First-principles data

Formula & Space group & Method & Magnetic moment [μB/formula unit] \\
\hline
N6Ta3Y & P21/m, #11 & r2SCAN & 0.00 \\
Pb2BrClF2 & P4/nmm & r²SCAN+rVV10 & 0.00 \\
CuRhTiO4 & Imma & r2SCAN & 0.00 \\
O5Ru2V & I41/amd, #141 & r²SCAN+U & 1.00 \\